Computed values

- HC(NH₂)₂SnBr₃ in Amm2: HSE06 with spin-orbit coupling Rashba parameter at the conduction band minimum (HSE06) 1.18 eV Å, Rashba spin-orbit coupling parameter at the top of the valence band in HSE06 0.76 eV Å, overall uniaxial spin fraction at the conduction band minimum in HSE06 99 %, difference between the minimum direct gap and the fundamental gap (HSE06+SOC) 0.01 eV, HSE06 overall share of valence-band-edge spins along a single axis 64 %, valley splitting Δv of the valence band edge at the HSE06 level 0.000 meV
- Sr3Pb5TeBr14 in Imm2: HSE06 with spin-orbit coupling Rashba parameter at the conduction band minimum (HSE06) 0.54 eV Å, uniaxial spin fraction at the CB edge (HSE06) 85 %, overall uniaxial spin fraction at the conduction band minimum in HSE06 65 %, valley splitting Δv of the valence band edge at the HSE06 level 0.000 meV, difference between the minimum direct gap and the fundamental gap (HSE06+SOC) 0.08 eV
- ordered KSnSb₀.₅As₀.₅ in Pmc2₁: HSE06 with spin-orbit coupling Rashba parameter at the conduction band minimum (HSE06) 1.01 eV Å, uniaxial spin fraction at the CB edge (HSE06) 52 %, overall uniaxial spin fraction at the conduction band minimum in HSE06 52 %, valley splitting Δv of the valence band edge at the HSE06 level 0.000 meV, difference between the minimum direct gap and the fundamental gap (HSE06+SOC) 0.05 eV